crystal  space group  theory  result
Sr2HfZrAs4  P2/m  r2SCAN  unscreened plasma energy of free electrons 1.68 eV; least unscreened plasma energy over polarisations 1.44 eV; lowest plasmon 15.39 eV; sunlight absorbed by an opaque piece 59 %; daylight through a 10 nm film 42 %; width of hyperbolic range 0.00 eV
Sr4Au2Zn  R-3m  r2SCAN  unscreened plasma energy of free electrons 3.21 eV; least unscreened plasma energy over polarisations 3.16 eV; plasmonic quality −ε1/ε2 at 633 nm 0.33; sunlight absorbed by an opaque piece 46 %; daylight through a 10 nm film 52 %
Sr4Pd3P  Pmm2  r2SCAN  unscreened plasma energy of free electrons 2.04 eV; least unscreened plasma energy over polarisations 1.30 eV; lowest plasmon 6.75 eV; sunlight absorbed by an opaque piece 56 %; daylight through a 10 nm film 45 %; width of hyperbolic range 0.01 eV
Al4Pd2Sc3  C2/m  r2SCAN  unscreened plasma energy of free electrons 2.99 eV; least unscreened plasma energy over polarisations 2.63 eV; lowest plasmon 14.52 eV; plasmonic quality −ε1/ε2 at 633 nm 0.36; sunlight absorbed by an opaque piece 43 %; daylight through a 10 nm film 35 %
Ga4Mg4La3  Immm  r2SCAN  unscreened plasma energy of free electrons 2.40 eV; least unscreened plasma energy over polarisations 1.58 eV; lowest plasmon 12.40 eV; sunlight absorbed by an opaque piece 42 %; daylight through a 10 nm film 15 %; width of hyperbolic range 0.00 eV
InZnSr2  Fm-3m  r2SCAN  unscreened plasma energy of free electrons 4.67 eV; lowest plasmon 7.37 eV; plasmonic quality −ε1/ε2 at 633 nm 0.29; sunlight absorbed by an opaque piece 36 %; daylight through a 10 nm film 31 %; mean interband ε2 from 800 to 2500 nm 20
ordered ScIrGa0.5Al1.5  Cm  r2SCAN  unscreened plasma energy of free electrons 4.31 eV; least unscreened plasma energy over polarisations 3.93 eV; lowest plasmon 17.58 eV; plasmonic quality −ε1/ε2 at 633 nm 0.15; sunlight absorbed by an opaque piece 42 %; daylight through a 10 nm film 29 %
GaFeMnCr  I-4m2  r2SCAN  unscreened plasma energy of free electrons 3.37 eV; least unscreened plasma energy over polarisations 3.07 eV; lowest plasmon 16.63 eV; plasmonic quality −ε1/ε2 at 633 nm 0.06; sunlight absorbed by an opaque piece 43 %; daylight through a 10 nm film 20 %